First-principles data

r²SCAN run on Ga2ZnCoLa [P4/mmm, No. 123] finished: mean Bader charge (La) = 1.34 e, mean Bader charge (Co) = -0.61 e, mean Bader charge (Zn) = -0.16 e, mean Bader charge (Ga) = -0.29 e
vdW-DF-cx run on Bi2IrLiO6 [R3, No. 146], lead at the bismuth position (site 1 of 2), site fraction 1/8 finished: density of states within about 0.4 eV of the Fermi level = 0.447 states/eV per atom
HSE06 run on ZrSrSb2 [R-3m, No. 166] (remark: doubtful: it includes the strain energy of another functional's geometry) finished: energy of formation = -0.96 eV/atom
r²SCAN+rVV10 run on film of R-3m NiBr2 (0001) on P42/nmc HfO2 (101) finished: work of separation = 0.38 J/m², shortest distance across = 3.33 Å, interface dipole = -0.50 eV
r²SCAN run on AgCu10La [Pmmm, No. 47] finished: mean Bader basin volume (La) = 20.5 Å³, mean Bader basin volume (Cu) = 13.4 Å³, mean Bader basin volume (Ag) = 18.8 Å³
r²SCAN+rVV10 with HSE06 band edges run on HfS2 [R-3m, No. 166], lithium interstitial defect (remark: Its formation energy is below zero at every Fermi level, so either the crystal takes up this defect in bulk, or a competing phase that would limit it isn't listed) finished: transition level above valence band (+1/0) = 1.80 eV, transition level below conduction band (+1/0) = 0.02 eV
r²SCAN run on LiSrCuF6 [P312] finished: lowest optical phonon at the zone centre (negative if imaginary) = 86.14 cm⁻¹
r²SCAN run on InThNS2 [P4/nmm] finished: energy of formation = -1.49 eV/atom
r²SCAN+U run on Bi2SrO4 [R-3m, No. 166] finished: volume = 19.6 Å³/atom
r²SCAN+U run on PuRhCdO6 [P-31c, No. 163] finished: sizes of spin moments (with spin-orbit coupling, Pu) = 1.34 μB
PBEsol run on SnCaPb2Te4 [P2/m, No. 10] finished: mean distance from the Pb site to its 6 nearest neighbours = 3.227 Å
HSE06 run on Ru2MgO6 [P42/mnm, No. 136] finished: electronic permittivity = 9.61, refractive index = 3.10, birefringence = 0.361, reflectance below the gap = 0.262, electronic polarisability = 16.9 Å³ per formula unit
r²SCAN+D4 run on Bi2NbHf [P21/m, No. 11] finished: bulk modulus = 44 GPa
r²SCAN run on Be2MgK2Se4 [C2/m, No. 12] finished: energy above hull = 16 meV/atom, cohesive energy = 3.57 eV/atom, density = 3.53 g/cm³
r²SCAN+rVV10 run on TcCu2CsBr8 [C2/m, No. 12] finished: net moment = 0.00 μB/atom
r²SCAN run on LaZnB5O10 [P21/c], (10-1) surface, ending in O over O, B (out of BO2), 2 O (out of BO2), O, B, BO, Zn, B and LaO3 finished: filled surface states above valence top = 0.70 eV, empty surface states below conduction bottom = 0.37 eV, tensile surface stress averaged over directions = 0.4 N/m
SevenNet-0 (machine-learned potential) run on CaSnO2 [Pmmn] finished: energy of formation = -2.08 eV/atom
r²SCAN+D3(BJ) run on SnGe2O6 [P-31m, No. 162] finished: lowest optical phonon at the zone centre (negative if imaginary) = 174.9 cm⁻¹, mean electronic relative permittivity = 4.072, long-wavelength refractive index (mean over directions) = 2.018, birefringence (extraordinary less ordinary index) = -0.055
r²SCAN run on Ti2RhS4 [C2/m, No. 12] finished: wavelength (dip in reflectance) = 480 nm, reflectance (dip in reflectance) = 32 %
HSE06 run on non-crystalline Si27.9Y4.7Mg1.8Ta1.8O52.9N10.8 (remark: a learned potential made the glass) finished: calculated gap with tail states = 4.267 eV
r²SCAN run on BaZnAs2O7 [P21/c] finished: mean Bader charge (Ba) = 1.69 e, mean Bader charge (Zn) = 1.41 e, mean Bader charge (As) = 2.82 e, mean Bader charge (O) = -1.25 e
r²SCAN run on BaBi6O20P4 [P-1, No. 2] finished: elastic constant (C24) = -3.1 GPa, elastic constant (C25) = 2.3 GPa, elastic constant (C26) = -3.0 GPa, elastic constant (C34) = -2.1 GPa, elastic constant (C35) = -4.2 GPa, elastic constant (C36) = 7.6 GPa
r²SCAN run on Cu4MgSb [F-43m, No. 216] finished: reflectance (450 nm) = 63 %, reflectance (550 nm) = 60 %, reflectance (633 nm) = 68 %, reflectance (650 nm) = 69 %
PBEsol run on Sn2PdLa(100) [Cmcm, No. 63], 9.0 Å thick film finished: surface energy = 1.04 J/m2
r²SCAN+rVV10 run on Sb3O2S3 [I4/mmm, No. 139] finished: density = 5.42 g/cm³
r²SCAN shifted to the HSE06 gap run on PtCu2Ba2O6 [R-3m, No. 166] finished: refractive index at 589 nm (across c) = 3.06, refractive index at 589 nm (along c) = 2.43
r²SCAN run on LuBe13 [Fm-3c] finished: permittivity at 633 nm (ε1) = 4.3, permittivity at 633 nm (ε2) = 18
r²SCAN+rVV10 run on Pnnm Pd2B(110) on P-4m2 InGaP2(100) [zincblende (110)] finished: shortest distance across = 2.39 Å, interface dipole = -0.12 eV
BEEF-vdW run on NbW3Mo8 [Cmmm], (010) surface, 9.4 Å film finished: work function = 4.32 eV
r²SCAN run on GaAgSc [P63/mmc, No. 194] finished: mean Bader charge (Sc) = 1.54 e, mean Bader charge (Ag) = -1.02 e, mean Bader charge (Ga) = -0.51 e
r²SCAN+rVV10 run on C17H15CuNO4 [P-1] finished: quadrupole coupling size (Cu) = 96.0 MHz, highest NQR line (Cu) = 48.0 MHz
HSE12 run on NbInO3 [R-3, No. 148], freestanding sheet, 4L finished: surface ionization energy = 4.37 eV